Calculated properties

## tetragonal TiCu8 (I4/mmm, #139), copper-site silver (next to 10 Cu and 2 Ti), 1-in-24 replacement
r2SCAN-L results
remark: doubtful: it includes the strain energy of another functional's geometry
substitution energy E_sub: 0.5 eV

## chalcopyrite ZnSnAs2, tin-site magnesium, 1-in-8 replacement
r2SCAN+rVV10 results
substitution energy E_sub: 0.4 eV